Within r2SCAN+DMFT at 600 K with a fixed double counting, paramagnetic, with an assumed rate for phonons, the Ho-Sc-Mn compound HoSc$_{2}$Mn$_{9}$ [R-3m, rhombohedral] (double counting: fixed, bands: r2scan, kelvin: 600) is found to have a DMFT-calculated specific electrical resistance at 600 K of 144 μΩ·cm and a Seebeck coefficient S at T = 600 K from dynamical mean-field theory of 0.0 uV/K.